First-principles data

## monoclinic ordered MgMn2Se2Te0.5S0.5 (Cm, #8)
PET-OMat-S (machine-learned potential) results
cell volume: 637.2 Å³
number of atoms in the cell: 24

## Cs2Pt4SeS5 (Cm)
PET-OMat-S (machine-learned potential) results
cell volume: 652.0 Å³
number of atoms in the cell: 24